First-principles data

Sc2TiPd3 [P2/m] / PBEsol+DMFT / electronic specific-heat coefficient γ: 14.592 mJ/(mol K²)
NiWAs2 [P6_3/mmc], lattice fixed to that of NiWP2 / PBEsol+DMFT / electronic specific-heat coefficient γ: 2.348 mJ/(mol K²)
MgVBr6 [R-3], ε_biax = -3% in the (0001) plane / PBEsol+DMFT / electronic specific-heat coefficient γ: 67.552 mJ/(mol K²)
La2Ni2SnSiAs2 [P4mm], ε_biax = +1% in the (001) plane / PBEsol+DMFT / electronic specific-heat coefficient γ: 13.672 mJ/(mol K²)
V5Sb4 [I4/m], (110) surface, 6.9 Å film / PBEsol+DMFT / electronic specific-heat coefficient γ: 21.834 mJ/(mol K²)
CoTeI [Pmmn] / PBEsol+DMFT / electronic specific-heat coefficient γ: 3.651 mJ/(mol K²)
RhCu4Al5 [P4/m], (110) surface, thickness t = 9.3 Å / PBEsol+DMFT / electronic specific-heat coefficient γ: 9.98 mJ/(mol K²)
IrRhPt4Al4 [C2/m] / PBEsol+DMFT / electronic specific-heat coefficient γ: 6.00 mJ/(mol K²)
Z-phase TaCrN [P4/nmm], (101) surface, thickness t = 11.1 Å / PBEsol+DMFT / electronic specific-heat coefficient γ: 4.062 mJ/(mol K²)
YFeC [P4/nmm] / PBEsol+DMFT / electronic specific-heat coefficient γ: 7.989 mJ/(mol K²)
Sc3TiCo16Au4 [P-43m] / PBEsol+DMFT / electronic specific-heat coefficient γ: 388.6 mJ/(mol K²)
Ru4CoAl5 [P4/mmm] / PBEsol+DMFT / electronic specific-heat coefficient γ: 20.12 mJ/(mol K²)
Ta2Mn3Al [P4/mmm] / PBEsol+DMFT / electronic specific-heat coefficient γ: 31.032 mJ/(mol K²)
W2VSnSe8 [P3m1], lattice fixed to that of W2VSnS8 / PBEsol+DMFT / electronic specific-heat coefficient γ: 19.92 mJ/(mol K²)
NbAl2Co [Fmmm] / PBEsol+DMFT / electronic specific-heat coefficient γ: 17.804 mJ/(mol K²)
Ti4ZrN4 [I4/m], ε_biax = -4.5% in the (001) plane / PBEsol+DMFT / electronic specific-heat coefficient γ: 11.574 mJ/(mol K²)